Simulation summary

crystal & space group & functional & remark & result \\
\hline
titanium vanadium nitride TiVN₂ & C2/m, monoclinic & GFN1-xTB (tight binding) & - & unit cell volume 133.0 Å³; number of formula units Z 4 \\
scandium iron cobalt antimonide ScFeCo₂Sb₂ & Pmn2₁, orthorhombic & MACE-MPA-0 (machine-learned potential) & - & unit cell volume (Z = 2) 212.8 Å³; volume per atom 17.73 Å³ \\
intermetallic Pt₃Rh & Pm3̄m, cubic & BEEF-vdW & - & volume of the conventional unit cell (Z = 1) 62.03 Å³; volume per atom 15.51 Å³ \\
hafnium titanium carbide Hf₂Ti₃C₄ & C2/m, monoclinic & DFT-r2SCAN & - & unit cell volume 223.2 Å³; number of formula units Z 2 \\
WTiV2O8 & Cmmm & PET-OMat-S (machine-learned potential) & - & conventional cell volume (Z = 2) 267.5 Å³; volume per atom 11.14 Å³ \\
lead tin arsenide PbSnAs₂ & I4̄2d, tetragonal & DFT-r2SCAN & doubtful: it relaxed to a cell whose proportions differ from the given one's by over 8% & cell volume 489.6 Å³; number of formula units Z 4; volume per atom 30.60 Å³ \\
neodymium palladium antimonide NdPdSb & P6₃/mmc, hexagonal & DFT-r2SCAN & - & volume of the unit cell 146.5 Å³; number of formula units Z 2 \\
zincblende magnesium monosulfide & - & DFT-r2SCAN & - & volume of the unit cell 181.6 Å³; number of formula units Z 4 \\
C₄₄H₃₀N₄ & P1̄, triclinic & r²SCAN+rVV10 & - & volume of the unit cell 748.8 Å³; number of formula units Z 1; volume per atom 9.600 Å³ \\
HfSn2C3 & P3m1 & MS0 & - & unit cell volume (Z = 1) 96.33 Å³; volume per atom 16.06 Å³ \\
L10 CuNi & P4/mmm & DFT-r2SCAN & - & cell volume V (Z = 1) 21.74 Å³ \\
InScO3 & R-3 & DFT-r2SCAN & - & unit cell volume (hexagonal axes) 368.9 Å³; number of atoms in the cell 30; volume per atom 12.29 Å³ \\
In2GaN3 & Pm & GFN1-xTB (tight binding) & - & unit cell volume 187.6 Å³; number of formula units Z 2 \\
LuSF & P4/nmm & DFT-r2SCAN & - & unit cell volume (Z = 2) 91.86 Å³ \\
V₄GaTe₄Se₄ & F4̄3m, cubic & r²SCAN+rVV10 & - & volume of the conventional unit cell (52 atoms) 1217 Å³ \\
BaPtNi & Imma & vdW-DF2 & - & volume of the conventional unit cell (12 atoms) 270.4 Å³ \\
ordered In₀.₇₅Ga₀.₂₅P₀.₂₅Sb₀.₇₅ & Amm2, orthorhombic & DFT-r2SCAN & - & volume of the conventional unit cell (16 atoms) 497.8 Å³; volume per atom 31.11 Å³ \\
zinc nickel selenide Zn₅NiSe₈ & F4̄3m, cubic & MACE-MPA-0 (machine-learned potential) & - & conventional cell volume 1214 Å³; number of formula units Z 4 \\
trilithium bismuthide & P6₃/mmc, hexagonal & DFT-r2SCAN & - & unit cell volume 166.8 Å³; number of atoms in the cell 8 \\
L12 lanthanum tristannide & Pm3̄m, cubic & DFT-PBE & - & volume of the unit cell 111.8 Å³; number of formula units Z 1 \\
gallium monoarsenide & P6₃/mmc, hexagonal & DFT-PBEsol & - & conventional cell volume 76.96 Å³; number of atoms in the cell 4 \\
gold scandium oxide AuScO₂ & P6₃/mmc, hexagonal & DFT-r2SCAN & - & conventional cell volume (8 atoms) 110.9 Å³; volume per atom 13.86 Å³ \\
magnesium zinc oxide MgZnO₂ & P4̄m2, tetragonal & DFT-r2SCAN & - & cell volume 94.57 Å³; number of formula units Z 2 \\
NbSi₃C₂Ge₂ & P3m1, trigonal & DFT (LDA) & - & cell volume (16 atoms) 226.8 Å³ \\
Mo5CrGa2 & P-4m2 & DFT-r2SCAN & - & cell volume 117.6 Å³; number of atoms in the cell 8; volume per atom 14.70 Å³ \\
intermetallic RuCo₂MnNi₄ & P4̄m2, tetragonal & DFT-PBEsol & - & unit cell volume 87.70 Å³; number of atoms in the cell 8; volume per atom 10.96 Å³ \\
InSe & Pnnm & r²SCAN+rVV10 & - & unit cell volume 210.4 Å³; number of atoms in the cell 8; volume per atom 26.30 Å³ \\
intermetallic Mg₂ZnIn & I4/mmm, tetragonal & DFT-r2SCAN & - & volume of the unit cell 160.2 Å³; number of atoms in the cell 8; volume per atom 20.03 Å³ \\
platinum silicide Pt₂Si₃ & P6₃/mmc, hexagonal & DFT-r2SCAN & - & cell volume V 159.0 Å³; number of atoms in the cell 10; volume per atom 15.90 Å³ \\
MgV2Te4 & C2/m & DFT-HSE06 & - & cell volume V (Z = 2) 359.0 Å³ \\
IrCuAl4 & I422 & DFT-PBEsol & - & volume of the conventional unit cell 180.0 Å³; number of atoms in the cell 12; volume per atom 15.00 Å³ \\
LiNbS3 & R-3 & DFT-PBEsol & - & unit-cell volume (hexagonal axes, 30 atoms) 566.7 Å³ \\